Simulation summary

Formula & Symmetry & Method & Result \\
\hline
cubic Cs2SeCl6 & #225 & r²SCAN+rVV10 & unit cell volume (Z = 4) 1064 Å³ \\
tetragonal Co2YB2 & #139 & DFT-r2SCAN & unit cell volume 117.5 Å³; number of atoms in the cell 10 \\
wurtzite GaAs & - & PBE+D3 & unit cell volume (Z = 2) 93.97 Å³; volume per atom 23.49 Å³ \\
monoclinic WZn2O4 & #15 & r²SCAN+U & unit cell volume (Z = 4) 374.6 Å³ \\
monoclinic Cu8Ge3 & #12 & r²SCAN+rVV10 & unit cell volume 273.0 Å³; number of formula units Z 2 \\
tetragonal Pd6FeMn & #123 & DFT-r2SCAN & unit cell volume 116.7 Å³; number of atoms in the cell 8 \\
hexagonal Ti4AlN3 & #194 & DFT-r2SCAN & unit cell volume 180.0 Å³; number of atoms in the cell 16 \\
cubic Mo3Ni2TlCsO12 & #198 & r²SCAN+U & unit cell volume 1240 Å³; number of formula units Z 4 \\
Cs2Zr7CBr18 & R-3 & r²SCAN+rVV10 & unit cell volume (hexagonal axes, 84 atoms) 2376 Å³; volume per atom 28.29 Å³ \\
triclinic CrLi2O3 & #2 & r²SCAN+U & unit cell volume 231.8 Å³; number of formula units Z 4; volume per atom 9.660 Å³ \\
rhombohedral NiO & #166 & DFT-PBE & unit cell volume (hexagonal axes) 55.22 Å³; number of formula units Z 3 \\
δ-HAlO2 & #58 & DFT-PBE & unit cell volume 57.01 Å³; number of formula units Z 2; volume per atom 7.126 Å³ \\
SnSi4 & I-4m2 & PET-OMat-S (machine-learned potential) & unit cell volume 461.8 Å³; number of formula units Z 4 \\
rhombohedral SnMo3Nb3Ge & #146 & optB86b-vdW & unit cell volume (hexagonal axes) 402.9 Å³; number of atoms in the cell 24 \\
tetragonal Sn2InAg4Sb & #139 & rVV10 & unit cell volume 401.6 Å³; number of atoms in the cell 16 \\
orthorhombic Hg2BeTe3 & #36 & DFT-r2SCAN & unit cell volume 729.6 Å³; number of formula units Z 4 \\
HfTiS4 & P3m1 & PET-OMat-S+D3(BJ) (machine-learned potential) & unit cell volume 121.4 Å³; number of formula units Z 1; volume per atom 20.23 Å³ \\
tetragonal MgLiKS2 & #119 & DFT-PBEsol & unit cell volume 216.7 Å³; number of atoms in the cell 10 \\
triclinic Ru3Ni3Co2Ge2Si6 & #1 & DFT-r2SCAN & unit cell volume 192.5 Å³; number of formula units Z 1 \\
monoclinic Zr2As3PS12 & #6 & r²SCAN+D3(BJ) & unit cell volume (Z = 1) 462.9 Å³; volume per atom 25.72 Å³ \\
TaRuSe4 & Pmn21 & r²SCAN+rVV10 & unit cell volume (24 atoms) 517.0 Å³ \\
orthorhombic Mo3Ta2Nb & #38 & DFT-PBEsol & unit cell volume 196.1 Å³; number of formula units Z 2; volume per atom 16.34 Å³ \\
hexagonal AlHf4B2Te & #187 & DFT-PBEsol & unit cell volume 142.7 Å³; number of atoms in the cell 8 \\
FeHfTe2 & P3m1 & DFT-r2SCAN & unit cell volume 111.4 Å³; number of formula units Z 1 \\